First-principles data

When cubic ordered AlSb0.125As0.875 in #216 (temperature: 600, carriers: electrons, doping: 19) is calculated with DFT-r2SCAN, the μ_e (AMSET, 600 K, second-best axis) is 155 cm²/(V s), the relative contribution of polar optical phonons to electron scattering in the pure crystal at 600 K is 97 %, the electron POP scattering rate at 600 K (undoped crystal) is 33.3 per ps, the electron mobility at n = 10¹⁹ cm⁻³ and 600 K (AMSET) is 90 cm²/(V s), the electrical conductivity σ calculated with AMSET for 10¹⁹ cm⁻³ electron doping at 600 K is 144 S/cm and the (S²σ)_max along the best-performing axis (n-type, T = 600 K, AMSET) is 12.2 μW/(cm K²).
We ran DFT-PBEsol on monoclinic GaAlInB2N5 in #8 (-2.4% biaxial strain in the (001) plane, other dimensions held) and found that its theoretical band-gap energy is 1.99 eV.
When Sb2Te2Se (2L) is calculated with r²SCAN+rVV10, the interlayer normal stiffness is 36.8 GPa/nm, the interlayer shear force constant per unit area is 15.7 GPa/nm and the van der Waals gap (nucleus to nucleus) is 3.119 Å.
We ran DFT-PBEsol on orthorhombic magnesium vanadium oxide (Mg3VO4) in #65 and found that its cell volume per atom is 9.4 A^3/atom.
When Cs2AuHCl6 in I4/mmm is calculated with r²SCAN+rVV10 shifted to the HSE06 gap, the RI (long-wavelength limit) is 1.91, the clamped-ion dielectric permittivity ε(∞) is 3.67, the optical constant n at 589 nm is 2.03, the long-wavelength birefringence is 0.208, the 589 nm birefringence is 0.311 and the Abbe value is 8.2.
When CeSb3S6 in P21/m is calculated with r²SCAN+rVV10, the hole effective mass along b is 4.3 m₀ and the hole effective mass along the a axis is 48 m₀.
We ran optB88-vdW on rhombohedral aluminum monoselenide in #160 and found that its cell volume per atom is 25.9 A^3/atom.
We ran DFT-r2SCAN on BaWSe4 in I41/amd (+1% biaxial strain in the (001) plane) and found that its cell volume per atom is 37.1 A^3/atom.